Calculated properties

formula & space group & system & theory & remark & result \\
\hline
CaAc2Te7 & Pmmn & - & r²SCAN+rVV10, for the best-conducting or the mean polarisation & - & lowest plasmon resonance energy (max-conductivity or avg. polarization) 2.41 eV \\
C$_2$Hf$_2$NTi & P$\bar{3}$m1, trigonal & - & DFT (PBE) & - & ΔH$_f$ -1.22 eV atom⁻¹ \\
BeS$_2$Zn & P$\bar{4}$m2, tetragonal & - & SCAN & - & electron effective mass 0.41 m_0 \\
CaF2-type cobalt disilicide & - & pressure: 10 GPa & DFT (PBE) & - & lowest zone-center optical phonon frequency (negative if imaginary) 358.0 cm-1 \\
H$_8$Nb$_3$Ti & Pm$\bar{3}$m, cubic & - & MS2 & - & average volume per atom 7.6 Å3/atom \\
Ge$_4$TiV & F222, orthorhombic & - & PET-MAD-S 1.6 (machine-learned potential) & without LO-TO splitting & highest phonon wavenumber at q = 0 (without LO–TO splitting) 330 cm-1 \\
Cd$_3$S$_2$Se & Cmc2$_1$, orthorhombic & (110) face, slab thickness = 18.8 Å & HSE06@PBE & - & surface ionisation energy 6.53 eV \\
Ba$_2$H$_5$O$_{10}$P$_3$ & P1, triclinic & - & r2SCAN meta-GGA & - & average volume per atom 13.8 Å3/atom \\
Li$_2$LuO$_4$Tl & P2$_1$/m, monoclinic & - & r2SCAN meta-GGA & - & high-frequency dielectric constant ε$_∞$ 4.30; wavenumber of the softest optical phonon 46 cm-1; highest zone-centre phonon wavenumber with the longitudinal-optical (LO) correction 679 cm-1; in-phase vibration frequency of Li and its periodic replicas 428 cm-1 \\
CrMoN$_4$W$_2$ & P$\bar{3}$m1, trigonal & neutral Mo vacancy (VMo), supercell size: 32 atoms & r2SCAN meta-GGA & doubtful & electronic density of states near the Fermi level (within about 0.4 eV) 0.460 states/eV per atom \\
rocksalt strontium oxide & Fm$\bar{3}$m, cubic & -1% (001) biaxial strain & DFT (PBEsol) & - & E(ε) − E(0) 2.363 meV/atom; mean in-plane stress (negative in compression) -2.211 GPa \\
Cs$_2$F$_6$FeNa & P$\bar{3}$m1, trigonal & - & r²SCAN+U & the magnetic order is undecided & net spin moment 0.50 μB per atom \\
IScSe & Pmmn, orthorhombic & - & r²SCAN+rVV10 & - & crystallographic density D$_x$ 4.51 g/cm3; energy above the convex hull of competing phases -3 meV/atom; E$_{coh}$ per atom 4.53 eV atom⁻¹ \\
TlAs2O6 & P-31m & - & r2SCAN meta-GGA & - & energy above the convex hull of competing phases 56 meV/atom; Fermi-level density of states 0.23 per eV per atom \\
α-thallium & - & pressure: 1 GPa & LDA (VWN) & - & electronic density of states near the Fermi level (within about 0.2 eV) 0.419 states/eV per atom; average electron speed at the Fermi level 11.23 10⁵ m/s \\
rocksalt barium sulfide & - & +1% biaxial (001) strain at constant perpendicular cell length & PET-OMAD-S (machine-learned potential) & - & E(ε) − E(0) 2.268 meV/atom; mean in-plane stress (negative in compression) 1.103 GPa \\